Computed values

[r2SCAN+rVV10] Ag2Bi2WO7 [Cc], (100) surface: surface energy γ = 0.91 J/m²